monoclinic C2H9N4O4Sb (Cc) | rVV10 | energy of formation: -0.7 eV per atom